| Crystal | Symmetry | Theory | Remark | Result |
|---|---|---|---|---|
| monoclinic Ba2GaSnP | P2_1/m | r²SCAN+SOC | The undoped crystal's own electrons and holes change the coefficient by 10 μV/K or more up to 10¹⁹ per cm³ at 300 K, up to 10²⁰ at 600 K and up to 10²⁰ at 900 K, and the second set's often at heavier doping and lower temperature too. Those values hang on the gap, and on giving electrons and holes the same relaxation time. r2SCAN usually makes a gap too narrow. HSE06 gives these bands a gap of 0.25 eV | undoped σ/τ along the least conducting axis at 300 K 0.31 ×10¹⁸ per Ω m s; undoped σ/τ along the least conducting axis at 600 K 1.2 ×10¹⁸ per Ω m s; undoped σ/τ along the least conducting axis at 900 K 2.2 ×10¹⁸ per Ω m s |
| orthorhombic NiMn2Se5 | Cmcm | r²SCAN+rVV10 | - | net spin moment 0.00 μB/atom |